Cd2SnSiN4 (I-4) was studied in PET-OMAD-S (machine-learned potential), where its elastic constant C44 equals 85.27 GPa, its Poisson's ratio (Hill average) equals 0.320, its longitudinal speed of sound in a polycrystal equals 5.902 km/s, its transverse speed of sound in a polycrystal equals 3.038 km/s and its elastic Debye temperature equals 425.1 K.